Computed values

ScVO$_{4}$ (space group Cmcm), Si$_{V}$ by r2SCAN with HSE06 band edges (remark: further charges may be stable) -> luminescence band width at room temperature for capture of an electron by the defect with charge 0 0.78 eV